Calculated properties

Compound & Space group & Functional & Result \\
\hline
CrB-type CaSi & Cmcm & r²SCAN+rVV10 & cell volume (Z = 4) 188.0 Å³ \\
Ag2CdGeSe3Te & Amm2 & PET-OMAD-S (machine-learned potential) & cell volume V 866.9 Å³; number of atoms in the cell 32 \\
Ag8SiGe3S12 & P1 & r2SCAN & volume of the unit cell (24 atoms) 527.6 Å³ \\
Zn$_{2}$AuBaSi & I4mm & r2SCAN & cell volume (Z = 2) 213.8 Å³ \\
Cr$_{4}$MnCoS$_{8}$ & F$\bar{4}$3m & r2SCAN & unit cell volume 1004 Å³; number of formula units Z 4; volume per atom 17.92 Å³ \\
ScNaTe$_{2}$ & P6$_{3}$/mmc & SevenNet-0 (machine-learned potential) & unit-cell volume (Z = 2) 237.8 Å³; volume per atom 29.73 Å³ \\
RhV$_{6}$Si & Pm$\bar{3}$ & r2SCAN & cell volume (8 atoms) 104.6 Å³ \\
Zn$_{4}$Hg$_{3}$S$_{5}$Se$_{2}$ & R3m & MACE-MPA-0 (machine-learned potential) & unit-cell volume (hexagonal axes) 1002 Å³; number of formula units Z 3 \\